formula	space group	theory	remark	result
Cs3RbAu2Bi2	Pm	r²SCAN+rVV10	-	energy above hull 0.0 meV/atom; cohesive energy 2.51 eV/atom; density 6.48 g/cm³; formation energy with spin-orbit coupling -0.501 eV/atom
triclinic C28H32O4S2	P-1	r²SCAN+rVV10	-	energy above hull 144 meV/atom; cohesive energy 4.84 eV/atom; density 1.39 g/cm³
Cs2Sc2HfS6	C2/m	r²SCAN+rVV10	-	energy above hull 0.0 meV/atom; cohesive energy 5.21 eV/atom; density 4.07 g/cm³; formation energy with spin-orbit coupling -2.014 eV/atom
triclinic C20H22CdN8O6	P-1	r²SCAN+rVV10	-	energy above hull 315 meV/atom; cohesive energy 4.75 eV/atom; density 1.78 g/cm³
monoclinic NaSeO2Cl	P2_1/m	r2SCAN meta-GGA	-	energy above hull 63 meV/atom; cohesive energy 3.32 eV/atom; density 3.31 g/cm³
monoclinic Cs2SiB4S9	C2	r²SCAN+rVV10	-	energy above hull 0.0 meV/atom; cohesive energy 4.56 eV/atom; density 2.66 g/cm³
tetragonal Ho4RuBr5	P4_2/nnm	r²SCAN+rVV10	4f levels left out	energy above hull 0.0 meV/atom; density 6.84 g/cm³
monoclinic NaTlWS4	P2_1/m	r²SCAN+rVV10	-	energy above hull 25 meV/atom; cohesive energy 4.22 eV/atom; density 4.85 g/cm³; formation energy with spin-orbit coupling -0.737 eV/atom
LiBi2RuO6	P21/c	r2SCAN meta-GGA	-	energy above hull 9 meV/atom; cohesive energy 4.34 eV/atom; density 8.46 g/cm³; formation energy with spin-orbit coupling -1.296 eV/atom
monoclinic Tl2SbBr5	C2	r²SCAN+rVV10	-	energy above hull 78 meV/atom; cohesive energy 2.62 eV/atom; density 4.93 g/cm³; formation energy with spin-orbit coupling -0.706 eV/atom
SrCr2O4	Pmmn	r²SCAN+U	-	energy above hull 0.0 meV/atom; density 4.83 g/cm³
monoclinic C12H16N2O6S2	P2_1/c	r²SCAN+rVV10	-	energy above hull 160 meV/atom; cohesive energy 4.70 eV/atom; density 1.56 g/cm³
cubic CaPd3Ti4O12	Im-3	r2SCAN meta-GGA	-	energy above hull 80 meV/atom; cohesive energy 5.82 eV/atom; density 5.86 g/cm³
monoclinic NiCr3(PO4)4	Pm	r²SCAN+U	-	energy above hull 46 meV/atom; density 3.82 g/cm³
triclinic Ag2PdRuF8	P-1	r2SCAN meta-GGA	-	energy above hull 36 meV/atom; cohesive energy 3.50 eV/atom; density 5.48 g/cm³
tetragonal KLaS4	P4/nbm	r²SCAN+rVV10	-	energy above hull 18 meV/atom; cohesive energy 4.40 eV/atom; density 3.42 g/cm³
K3Yb(BO3)2	Pnnm	r2SCAN meta-GGA	-	energy above hull 0.0 meV/atom; cohesive energy 5.44 eV/atom; density 3.93 g/cm³; formation energy with spin-orbit coupling -2.616 eV/atom
tetragonal Ag4TiS4	I-42m	r2SCAN meta-GGA	-	energy above hull 7 meV/atom; cohesive energy 3.68 eV/atom; density 5.15 g/cm³
orthorhombic WSF4	Pca2_1	r²SCAN+rVV10	-	energy above hull 46 meV/atom; cohesive energy 4.87 eV/atom; density 4.68 g/cm³; formation energy with spin-orbit coupling -2.356 eV/atom
hexagonal MgZrSe2	P6_3/mmc	r2SCAN meta-GGA	-	energy above hull 82 meV/atom; cohesive energy 4.55 eV/atom; density 5.60 g/cm³
hexagonal SrCdOSe	P6_3mc	r2SCAN meta-GGA	-	energy above hull 3 meV/atom; cohesive energy 3.93 eV/atom; density 5.30 g/cm³
triclinic Hg2Co3O8	P-1	r²SCAN+U	-	energy above hull 102 meV/atom; density 8.05 g/cm³; formation energy with spin-orbit coupling -0.747 eV/atom
monoclinic SnP4O12	C2/c	r2SCAN meta-GGA	-	energy above hull 38 meV/atom; cohesive energy 5.14 eV/atom; density 3.31 g/cm³; formation energy with spin-orbit coupling -2.149 eV/atom
monoclinic TlSr3NiO6	C2/c	r²SCAN+U	-	energy above hull 0.0 meV/atom; density 6.75 g/cm³; formation energy with spin-orbit coupling -2.173 eV/atom